First-principles data

KGaTi2O6 in C2/c was studied in r2SCAN meta-GGA, where its mean atomic volume equals 15 Å³/atom.

the SrSn2As2 (0001)/Si2N2O (100) contact was studied in r²SCAN+rVV10 with HSE06 band edges (remark: this method failed a lab check: a barrier's change between two metals on one substrate), where its electron barrier height equals 3.31 eV and its hole barrier height equals 3.34 eV.

Within HSE06 hybrid DFT, Co3OF5 in Pmn21 is found to have a computed smallest direct band-gap energy Eg,dir of 2.68 eV.

Within r²SCAN with spin–orbit coupling, KCuHfS3 in Cmcm (remark: The undoped crystal's own electrons and holes change the coefficient by 10 μV/K or more up to 10¹⁸ per cm³ at 900 K, and the second set's often at heavier doping and lower temperature too. Those values hang on the gap, and on giving electrons and holes the same relaxation time. r2SCAN usually makes a gap too narrow. HSE06 gives these bands a gap of 1.64 eV) is found to have a Seebeck coefficient at zero doping and 600 K with 1/τ(E) ∝ DOS(E) of 349 uV/K and a Seebeck coefficient at zero doping and 900 K with 1/τ(E) ∝ DOS(E) of 198 uV/K.

InHfSe2 in R3m was studied in r²SCAN+rVV10, where its position of the reflectivity dip equals 680 nm and its minimum reflectance of the dip equals 19 %.

Within r2SCAN meta-GGA, SrIrSn3 in I4mm (remark: metallic, and in good metals electrons carry most of the heat) is found to have a Pugh's ratio B/G of 2.67, a longitudinal acoustic velocity of 3.72 km s⁻¹, a transverse wave speed cT of 1.86 km s⁻¹, an average sound velocity of 2.09 km s⁻¹, a TD of 210 K and a lower limit of lattice thermal conductivity of 0.47 W m-1 K-1.

Within r2SCAN meta-GGA, the (0001) surface of Sr3CrN3 in P63/m (ending in Sr3CrN3 over Sr3CrN3) is found to have a direction-averaged surface stress (tensile positive) of 1.3 N/m.

CaY2Zn2 in P4/mbm was studied in r2SCAN meta-GGA, where its bare Drude plasma energy equals 2.36 eV, its lowest of the three principal unscreened plasma energies equals 1.26 eV, its energy of the lowest plasmon mode equals 12.16 eV, its plasmonic figure of merit −ε′/ε″ at 633 nm equals 0.67, its αs (opaque sample) equals 39 % and its luminous transmittance of a 10 nm thick film equals 41 %.

Within a dielectric-dependent hybrid with spin–orbit coupling, the KxAg1−xNbO3 (x = 0.5)/SrxPb1−xTiO3 (x = 0.5) heterojunction, pseudomorphic on SrTiO3(001) is found to have a valence band discontinuity ΔEv (positive if higher in K0.5Ag0.5NbO3) of -0.578 eV, a computed bandgap of K0.5Ag0.5NbO3 of 2.588 eV and a computed bandgap of Sr0.5Pb0.5TiO3 of 2.535 eV.

RbNCO in R3m was studied in GW (G0W0 from r²SCAN), where its computed bandgap equals 7.6 eV.

Holes in RbSmS2 in R-3m was studied in r²SCAN with spin–orbit coupling, where its maximum power factor divided by relaxation time at 300 K equals 7.2 ×10¹⁰ W/(m K² s), its maximum power factor divided by relaxation time at 600 K equals 22 ×10¹⁰ W/(m K² s) and its maximum power factor divided by relaxation time at 900 K equals 42 ×10¹⁰ W/(m K² s).

A scandium monovacancy in YSc2In3Se6 in C2/m (in the growth that favours it most) was studied in r²SCAN+rVV10 with HSE06 band edges, where its defect formation energy at mid-gap equals -0.62 eV.

Within r2SCAN meta-GGA, a silver-on-rhodium substitution (next to 4 Ir and 8 Rh) in IrRh6Zn in P4/mmm (1 in 24) is found to have a cell length a of 3.814 Å, a cell length c of 7.604 Å, an average distance from the dopant site to its 12 nearest neighbors of 2.716 Å and a volume change per atom of 0.545 %.

Mg14NbBi in P-6m2 was studied in r2SCAN meta-GGA, where its distance between the nearest magnesium and niobium atoms equals 3.06 Å, its closest Mg–Mg contact distance equals 3.09 Å and its distance between the nearest magnesium and bismuth atoms equals 3.17 Å.

Within r2SCAN meta-GGA, LaZrP2 in R-3m is found to have an avg. Im ε_inter for λ from 800 to 2500 nm of 7.1.

Within r2SCAN meta-GGA, Ba3GaSn3 in C2/m is found to have a mean atomic volume of 36 Å³/atom.